Computed values

r²SCAN run on monoclinic SnAg₃As₇ (P2₁/m) finished: heat of formation = 0.0 eV per atom
HSE06 run on Au2Ag8InSb (C2/m) finished: theoretical electronic band gap = 0.0 eV
HSE06 + spin-orbit coupling run on rhombohedral GeAs₂Te₄ (R3̄m), hole carriers finished: Seebeck coefficient S at T = 900 K and doping concentration 1e+20 cm⁻³ = 239 μV/K, Seebeck coefficient S at T = 900 K and doping concentration 1e+21 cm⁻³ = 102 μV/K
r2SCAN + spin-orbit coupling run on LiCaSb (Pnma), electrons (remark: The undoped crystal's own electrons and holes change the coefficient by 10 μV/K or more up to 10¹⁸ per cm³ at 900 K, and the second set's often at heavier doping and lower temperature too. Those values hang on the gap, and on giving electrons and holes the same relaxation time. r2SCAN usually makes a gap too narrow. HSE06 gives these bands a gap of 1.06 eV) finished: peak thermoelectric power factor per relaxation time at 300 K = 14 ×10¹⁰ W/(m K² s), peak thermoelectric power factor per relaxation time at 600 K = 37 ×10¹⁰ W/(m K² s), peak thermoelectric power factor per relaxation time at 900 K = 60 ×10¹⁰ W/(m K² s)